Computed values

| crystal | symmetry | method | remark | result |
|---|---|---|---|---|
| monoclinic Ir3 O8 Ti1 | C2/m, no. 12 | PBEsol+U | - | cell volume (24 atoms) 256.8 Å³ |
| tetragonal Cu1 O4 Os1 | I4₁md, no. 109 | r²SCAN | - | unit cell volume 248.2 Å³; number of atoms in the cell 24 |
| monoclinic Ni1 O4 Rb4 | C2/m, no. 12 | GGA-PBEsol | - | cell volume (18 atoms) 352.1 Å³ |
| rhombohedral Hf1 O3 Sr1 | R-3, no. 148 | SevenNet-l3i5 (machine-learned potential) | - | unit cell volume (hexagonal axes, 30 atoms) 452.8 Å³; volume per atom 15.09 Å³ |
| monoclinic La2 O6 Pb1 Ti1 | P2₁/c, no. 14 | HSE06 | - | cell volume (20 atoms) 292.1 Å³ |
| GaN | R3m | vdW-DF-cx | - | unit-cell volume (hexagonal axes) 350.0 Å³; number of formula units Z 15 |
| cubic O8 Pu1 Sr6 | Fm-3m, no. 225 | r²SCAN | - | unit cell volume 1078 Å³; number of formula units Z 4 |
| tetragonal CsPbBr₃ | - | r²SCAN | - | unit cell volume 407.7 Å³; number of atoms in the cell 10 |
| triclinic K2 Mo2 O7 | P-1, no. 2 | LDA | - | unit cell volume 321.2 Å³; number of formula units Z 2; volume per atom 14.60 Å³ |
| tetragonal Al1 Ni1 Pt1 | I4mm, no. 107 | PET-OMat-S (machine-learned potential) | - | volume of the unit cell 79.28 Å³; number of atoms in the cell 6 |
| orthorhombic Ca2 Ga1 Pt2 | Immm, no. 71 | PET-OMat-S (machine-learned potential) | - | volume of the conventional unit cell (Z = 2) 216.6 Å³ |
| monoclinic C₂₀H₁₂Ag₂O₄ | C2/c, no. 15 | r²SCAN+rVV10 | - | cell volume V 1558 Å³; number of formula units Z 4 |
| tetragonal ordered In₀.₅Ga₀.₅S | I4/mcm, no. 140 | r²SCAN | - | unit cell volume (16 atoms) 368.2 Å³ |
| tetragonal Mo1 Ta3 | P4/mmm, no. 123 | LDA | - | cell volume V (4 atoms) 66.71 Å³ |
| tetragonal Fe2 P1 Si1 Y1 | I4mm, no. 107 | r²SCAN | - | unit cell volume (10 atoms) 147.9 Å³ |
| MgZnSSe | R3m | r²SCAN | - | cell volume V (hexagonal axes) 272.6 Å³; number of formula units Z 3; volume per atom 22.71 Å³ |
| cubic Cl6 Fr2 Ga1 Tl1 | Fm-3m, no. 225 | PBEsol+SOC | - | volume of the unit cell (Z = 4) 1233 Å³ |
| tetragonal Fe1 Pr1 Si1 | P4/nmm, no. 129 | r²SCAN | doubtful: the cell isn't fully relaxed | cell volume (6 atoms) 118.9 Å³ |
| Ru3In2B2 | Cmmm | r²SCAN+SOC | - | cell volume (Z = 2) 183.4 Å³ |
| cubic Hf1 Ir4 Lu3 | Im-3m, no. 229 | GGA-PBE | - | volume of the conventional unit cell (Z = 2) 298.2 Å³; volume per atom 18.64 Å³ |
| CsCl-type VFe | - | GGA-PBEsol | - | unit cell volume 22.87 Å³; number of formula units Z 1; volume per atom 11.43 Å³ |
| SnSi3O8 | P3m1 | PET-MAD-S 1.6 (machine-learned potential) | - | unit-cell volume 232.1 Å³; number of atoms in the cell 12; volume per atom 19.34 Å³ |
| orthorhombic Cu2 S2 Se1 Si1 | Imm2, no. 44 | GGA-PBEsol | - | conventional cell volume (Z = 2) 218.2 Å³; volume per atom 18.18 Å³ |
| orthorhombic O8 Ti1 Zr3 | Pmm2, no. 25 | rigid-ion Morse (force field) | - | volume of the unit cell 135.9 Å³; number of formula units Z 1 |
| rhombohedral C1 Cd1 Ti2 | R-3m, no. 166 | r²SCAN | - | volume of the unit cell (hexagonal axes) 179.0 Å³; number of atoms in the cell 12 |
| tetragonal Hf1 O8 Si2 Zr1 | P-42m, no. 111 | HSE06 | - | cell volume 121.8 Å³; number of formula units Z 1 |
| tetragonal Gd1 Mn2 Si2 | I4/mmm, no. 139 | SevenNet-0 (machine-learned potential) | - | volume of the conventional unit cell (Z = 2) 158.5 Å³ |
| monoclinic Mg4 Ni1 Rh1 | P2/m, no. 10 | OFR2 | - | unit cell volume 98.38 Å³; number of atoms in the cell 6 |
| rhombohedral Ba1 C2 O6 Zn1 | R-3, no. 148 | r²SCAN+rVV10 | - | unit-cell volume (hexagonal axes, 30 atoms) 365.1 Å³ |
| tetragonal O6 Sn1 Sr2 Zr1 | P4mm, no. 99 | rigid-ion Morse (force field) | - | volume of the unit cell (Z = 1) 139.5 Å³ |
| cubic Ag1 Ti7 | Fm-3m, no. 225 | GFN1-xTB (tight binding) | - | volume of the conventional unit cell (32 atoms) 549.1 Å³; volume per atom 17.16 Å³ |
| rhombohedral N2 Ru1 Zr1 | R-3m, no. 166 | WC | - | unit cell volume (hexagonal axes, Z = 3) 125.0 Å³; volume per atom 10.42 Å³ |